| Crystal | Symmetry | Functional | Cell volume (8 atoms) [Å³] | Volume per atom [Å³] |
|---|---|---|---|---|
| MnFeCo3Pt3 | #99 | GGA-PBE | 105.8 | 13.22 |